[DFT (r2SCAN)] TiNi12 (space group I4/mmm): Ti 3d projected DOS at the Fermi level (states/eV per Ti atom) = 0.84, Ni 3d projected DOS at the Fermi level (states/eV per Ni atom) = 1.19
[DFT (r2SCAN)] Cs₃Ag₂PdF₉ (space group #164): closest Pd–F contact distance = 2.01 Å, closest Ag–F contact distance = 2.27 Å, closest Cs–F contact distance = 3.01 Å